* MgIn2(BO3)2 in P-1, No. 2, for T = 300 K: DFT-r2SCAN a-axis lattice thermal conductivity 6.0 W m⁻¹ K⁻¹, lattice thermal conductivity along [010] 3.8 W m⁻¹ K⁻¹, LTC along the c-axis 2.8 W m⁻¹ K⁻¹
* Cr3FeP4 in Pm, No. 6: DFT-r2SCAN elastic tensor component C44 79.5 GPa, elastic tensor component C55 149 GPa, elastic tensor component C66 130 GPa, elastic tensor component C15 3.2 GPa, elastic tensor component C25 -3.8 GPa, elastic tensor component C35 -0.7 GPa